DFT results

* meyerhofferite (CaB3O3(OH)5·H2O): r²SCAN+rVV10 effective mass of electrons at an angle of 23° to [10−1] 0.64 m0, effective mass of electrons in the plane perpendicular to that direction 0.61 m0
* Pb4O2SBr2 [C2/m, monoclinic]: r²SCAN+rVV10 electron effective mass along b 0.22 m0, effective mass of electrons at an angle of 21° to [10−1] 0.26 m0, effective mass of electrons at an angle of 19° to [101] 0.56 m0